orthorhombic Na2LuBiTe4 (Imma, #74), (110) slab | r2SCAN+rVV10 | surface energy 0.38 J/m2
triclinic SrY2Si3O10 (P-1, #2), mobile electrons | r2SCAN with spin–orbit coupling | maximum power factor divided by relaxation time at 300 K 2.9 ×10¹⁰ W/(m K² s) | maximum power factor divided by relaxation time at 600 K 7.4 ×10¹⁰ W/(m K² s) | maximum power factor divided by relaxation time at 900 K 11 ×10¹⁰ W/(m K² s)
tetragonal BaMg2Hf2O7 (I4/mmm, #139) | DFT (r2SCAN) | ratio of bulk modulus to shear modulus 1.59 | vl 6.47 km s⁻¹ | transverse speed of sound 3.78 km s⁻¹ | average sound velocity 4.20 km s⁻¹ | ΘD 536 K | theoretical minimum κL 1.4 W m-1 K-1
orthorhombic Pd2ZrGa (Pmmn, #59) | DFT (r2SCAN) | absolute value of eQV_zz/h at the zirconium nucleus 9.61 MHz | frequency of the uppermost Zr NQR line 2.88 MHz | zz component of the Ga electric-field-gradient tensor in its principal axis system -3.32 ×10²¹ V/m² | Ga-site field-gradient asymmetry parameter 0.04 | absolute value of eQV_zz/h at the gallium nucleus 13.7 MHz | frequency of the uppermost Ga NQR line 6.86 MHz
triclinic Li3CuB3O7 (P-1, #2) | DFT (r2SCAN) | compression modulus 62 GPa
tetragonal Nb4Ir5Al (P4/mmm, #123) | DFT (r2SCAN) | (ρλ)_max (worst transport axis) 13.1 ×10⁻¹⁶ Ω m²
SrPd3Pt2 (P6/mmm) | DFT (r2SCAN) | (ρλ)_max (worst transport axis) 15.0 ×10⁻¹⁶ Ω m²
Sn3TeSe5 (R3) | rev-vdW-DF2 | formation energy -0.29 eV per atom
orthorhombic C2N2H5Cl (Cmc2_1, #36), freestanding sheet, 3-layer | rVV10 | energy of cleavage 0.42 J/m2
monoclinic CaMg3Se4 (Cm, #8), 1 GPa | DFT (PBEsol) | static dielectric constant κ 10.9
Heusler Cu2TiIn (Fm-3m), (110) surface | DFT (r2SCAN) | WF 4.70 eV
orthorhombic SrCuSn2 (Cmcm, #63) | DFT (r2SCAN) | energy below which phonons contribute half of the electrical resistivity at 77 K 8.0 meV
tetragonal Y2MgIr3Ge4 (P-4m2, #115) | DFT (r2SCAN) | optical absorption per unit volume of a small spherical particle in water between 400 and 700 nm 22 μm²/μm³ | optical absorption per unit volume of a small spherical particle in water between 700 and 1350 nm 6.3 μm²/μm³
ErS deposited on AlGaN2(0001) | r2SCAN with HSE06 band edges (remark: this method failed its lab check; 4f levels left out) | electron Schottky barrier 0.83 eV | hole Schottky barrier 3.35 eV
monoclinic RbLi3Np2S6 (C2/m, #12) | r2SCAN+rVV10 | b-axis hole mass mh,b 0.81 m₀ | hole effective mass along the a axis 4.2 m₀
trigonal MgCdSeS (P3m1, #156) | r2SCAN+rVV10 | largest phonon frequency in the Brillouin zone 357 1/cm | frequency of the uppermost LO branch as q → 0 357 1/cm | phonon band centre 182 1/cm | equivalent Debye temperature for the first phonon frequency moment 348 K | largest phonon band gap 0 1/cm | zero-point energy 33.8 meV per atom